Mg2Ga2Al3 (C2/m) by DFT-r2SCAN -> plasma frequency 6.57 eV, rms Fermi velocity 10.7 ×10⁵ m/s, resistivity times mean free path 12.9 ×10⁻¹⁶ Ω m², lowest plasma frequency 5.42 eV, highest plasma frequency 7.57 eV, resistivity times mean free path along best axis 10.0 ×10⁻¹⁶ Ω m²
Al4CO4 (Cmc2_1), antisite C on the Al sublattice, Wyckoff position 8b at (0.23, 0.34, 0.79), most favourable chemical potential limit for the defect by r2SCAN with HSE06 band edges -> formation energy with Fermi level at valence band top (charge +1) 4.54 eV, formation energy with Fermi level at valence band top (charge 0) 7.33 eV, formation energy with Fermi level at valence band top (charge -1) 10.42 eV, formation energy with Fermi level at valence band top (charge -2) 15.28 eV
ZrGeTe3Se (Cmc2_1) by DFT-HSE06 -> computed layer band gap 1.54 eV
lanthanum rhodium antimonide (La6RhSb2) (P-62m) by r2SCAN+rVV10 -> states at the Fermi level 0.91 per eV per atom